DFT results

r²SCAN predicts that tetragonal Al2Zr2TeSe (P4mm, #99) has a volume of the conventional unit cell of 132.0 Å³, a number of formula units Z of 1 and a volume per atom of 22.00 Å³.